Computed values

## YMg2Cu2 [P2_1/m]
r2SCAN results
interband contribution to ε2 at 3 eV: 8.3
interband contribution to ε2 at 5 eV: 5.2

## BaRhCuZn [R3m]
r2SCAN results
interband contribution to ε2 at 3 eV: 7.2
interband contribution to ε2 at 5 eV: 3.0

## Pt2FeAl [Pmmn]
r2SCAN results
interband contribution to ε2 at 0.5 eV: 27
interband contribution to ε2 at 0.75 eV: 43
interband contribution to ε2 at 1 eV: 44
interband contribution to ε2 at 1.25 eV: 40
interband contribution to ε2 at 1.5 eV: 31
interband contribution to ε2 at 2 eV: 23

## La2AuAl [P2_1/m]
r2SCAN results
interband contribution to ε2 at 0.5 eV: 54
interband contribution to ε2 at 0.75 eV: 40
interband contribution to ε2 at 1 eV: 35
interband contribution to ε2 at 1.25 eV: 32
interband contribution to ε2 at 1.5 eV: 26
interband contribution to ε2 at 2 eV: 19